Computed values

| Formula | Space group | Theory | Result |
|---|---|---|---|
| Hf2Hg | I4/mmm | r2SCAN | conventional cell volume (6 atoms) 129.1 Å³ |
| AgAuO | Cmme | PBE | unit-cell volume 223.1 Å³; number of formula units Z 4 |
| Ti$_{3}$Mo$_{2}$C$_{5}$ | C2/m | HSE06 | volume of the unit cell 198.6 Å³; number of formula units Z 2; volume per atom 9.932 Å³ |
| Ba2TiMoO6 | Fm-3m, No. 225 | PBEsol | volume of the conventional unit cell 508.8 Å³; number of formula units Z 4; volume per atom 12.72 Å³ |
| VTiWSi$_{6}$ | P2 | r2SCAN | unit cell volume (Z = 1) 119.3 Å³ |
| NaLiCu2Te2 | P-3m1 | WC | volume of the conventional unit cell (6 atoms) 123.9 Å³; volume per atom 20.65 Å³ |
| TaCuZn$_{2}$ | Cmmm | HSE12s+SOC | cell volume 117.0 Å³; number of atoms in the cell 8 |
| TiGa$_{2}$Al | I4/mmm | PET-OMat-S (machine-learned potential) | unit cell volume (Z = 2) 125.9 Å³ |
| LuSiNO$_{2}$ | Imma | PBEsol | conventional cell volume 186.9 Å³; number of atoms in the cell 20 |
| AuCu$_{5}$In$_{2}$ | I4/mmm | r²SCAN+SOC | unit cell volume (Z = 2) 234.1 Å³; volume per atom 14.63 Å³ |
| LiSeO$_{3}$F | C2/m | rVV10 | volume of the conventional unit cell 331.1 Å³; number of atoms in the cell 24 |
| ScVAsSe$_{2}$ | P2/c | r²SCAN+rVV10 | conventional cell volume 434.0 Å³; number of atoms in the cell 20 |